Calculated properties

Within r²SCAN+rVV10, triclinic YVSeS3 (No. 2) is found to have a bulk modulus of 20 GPa.